Simulation summary

Calculations on BiRe2O6 [#15] with GGA-PBE yield a magnetic moment per formula unit of 0.00 μB.
Calculations on TiV2PtN [P4/mmm] with r²SCAN yield a net magnetisation per formula unit of 0.00 μB.
Calculations on Sr2AlIrO6 [#225] with r²SCAN yield a net moment per formula unit of 0.00 μB.
Calculations on VOBr [#59] with GGA-PBE yield a net moment of 2.00 μB/formula unit.
Calculations on LiFeO2 [#12] with r²SCAN (remark: other calculations of this phase find no net moment) yield a net moment per formula unit of 5.0 μB.
Calculations on Co2GeSi [#31] with GGA-PBEsol (remark: another spin order may be lower) yield a magnetic moment of 0.53 μB/formula unit.
Calculations on NaTlFe2Se4 [C2] with HSE yield a total magnetic moment of 0.00 μB/formula unit.
Calculations on LiLaS2 [P3m1] with r2SCAN+rVV10 yield a magnetic moment of 0.00 μB per formula unit.
Calculations on CaCe2O4 [Fd-3m] with HSE (remark: another spin order may be lower) yield a total spin moment per formula unit of 2.00 μB.
With GGA-PBE, we obtain for Mn5Ir2PtTe2 [#129] a net magnetic moment of 0.00 μB per formula unit.
With r²SCAN, we obtain for CeAl4 [#74] a magnetic moment of 0.00 μB/formula unit.
Calculations on Y4GaSe3 [#221] with r2SCAN+rVV10 yield a net moment of 0.00 μB/formula unit.
Calculations on Fe4AlGaO8 [#216] with rSCAN (remark: another spin order may be lower) yield a magnetic moment of 18.00 μB/formula unit.
Calculations on zinc-blende AgBr with r²SCAN yield a net moment of 0.00 μB/formula unit.
Calculations on Lu2GeO5 [Cmc21] with HSE yield a magnetic moment per formula unit of 0.00 μB.
With r²SCAN, we obtain for La2CuSi2 [#12] (remark: the magnetic order is undecided) a magnetic moment per formula unit of 0.61 μB.